First-principles data

compound; space group; case; functional; remark; result
PbSe; Cmcm, #63; electrons; r²SCAN+SOC; The undoped crystal's own electrons and holes change the coefficient by 10 μV/K or more up to 10¹⁹ per cm³ at 900 K, and the second set's often at heavier doping and lower temperature too. Those values hang on the gap, and on giving electrons and holes the same relaxation time. r2SCAN usually makes a gap too narrow. HSE06 gives these bands a gap of 0.88 eV; "Seebeck coefficient S at T = 900 K and doping concentration 1e+18 cm⁻³ -186 uV/K; Seebeck coefficient S at T = 900 K and doping concentration 1e+19 cm⁻³ -437 uV/K; Seebeck coefficient S at T = 900 K and doping concentration 1e+20 cm⁻³ -271 uV/K; Seebeck coefficient S at T = 900 K and doping concentration 1e+21 cm⁻³ -111 uV/K"
ordered Hf₀.₅Zr₀.₅O₂; Pc, #7; vacancy-W pair (VZr–WHf), an ordered alloy; HSE06 hybrid DFT; a level of W_Hf–v_Zr may be missing; "metastable ε(5-/6-) − Ev 5.38 eV; metastable Ec − ε(5-/6-) 0.21 eV"
Bi₂MgSnO₆; P2₁/c, #14; -; r²SCAN shifted to the HSE06 gap; -; "optical absorption edge at 1 μm⁻¹ (direct transitions only) 4.19 eV; calculated absorption onset relative to the band gap 0.16 eV; optical absorption edge at 10 μm⁻¹ (direct transitions only) 4.41 eV; α_direct at λ = 589 nm 0.00 per μm; ideal solar cell efficiency η (thickness L = 0.5 μm, direct absorption) 0.0 %"
Ca₂CoRu₃Si₄; P-4m2, #115; -; r2SCAN meta-GGA; -; "number of 3d electrons per cobalt atom in filled states 8.1; occupied Co 3d band center relative to the Fermi level -1.67 eV; number of 4d electrons per ruthenium atom in filled states 7.7; occupied Ru 4d band center relative to the Fermi level -2.55 eV; number of 3p electrons per silicon atom in filled states 3.0; occupied Si 3p band center relative to the Fermi level -3.45 eV"
TlSe-type InTe; -; -; HSE06+SOC; -; "thermopower S (undoped, a direction, 300 K) 9 uV/K; thermopower S (undoped, a direction, 600 K) 1 uV/K; thermopower S (undoped, a direction, 900 K) -7 uV/K; intrinsic c-axis thermopower at room temperature -396 uV/K; intrinsic c-axis thermopower at 600 K -290 uV/K; intrinsic c-axis thermopower at 900 K -261 uV/K"
Cu₃Au₄Al₂; C2/m, #12; -; r2SCAN meta-GGA; -; elastic stiffness C46 -18.8 GPa
ordered Ga₀.₈Al₀.₂P₀.₈As₀.₂; Imm2, #44; -0.8% biaxial strain in the (010) plane; HSE06 hybrid DFT; -; calculated lowest direct band-gap energy E_dir 2.075 eV
AlSi₂; I4₁/amd, #141; -; r2SCAN meta-GGA; -; "crystallographic density Dx 2.10 g cm⁻³; decomposition energy (negative if stable) 234 meV/atom; cohesive energy (E_coh) 4.08 eV per atom; total density of states (TDOS) at EF 0.26 per eV per atom"
In₂SiF₆; Fmmm, #69; -; r²SCAN+rVV10; -; "G-modulus 7.6 GPa; modulus of elasticity in tension 20.2 GPa; Poisson's ratio (μ) 0.33; crystallographic density Dx 4.35 g cm⁻³; modulus of hydrostatic compression 17.9 GPa; universal anisotropy index (5G_V/GR + KV/KR − 6) 11"
PrHo3S6; P21/m; Zr on Pr's site; r²SCAN with HSE06 band edges; further charges may be stable; "ZPL for capture of a valence-band hole (initial charge state 0) 1.48 eV; Franck–Condon relaxation energy on hole trapping by the 0 charge state 0.30 eV; average phonon energy for hole capture in charge state 0 29 meV; Huang–Rhys factor (lower bound) for hole capture in the 0 charge state 10.6; classical hole capture barrier from the configuration coordinate diagram (initial charge 0) 1.13 eV; free-to-bound emission peak (radiative hole capture, initial q = 0) 1.17 eV"
HfTaF6; Fm-3m; -; MACE-MPA-0 (machine-learned potential); -; lowest zone-centre optic mode frequency (negative when imaginary) -99.66 cm-1
VW; Imma; -; r2SCAN meta-GGA; -; "PDOS(EF) of vanadium 3d orbitals per eV per atom of V 0.99; PDOS(EF) of tungsten 5d orbitals per eV per atom of W 0.43"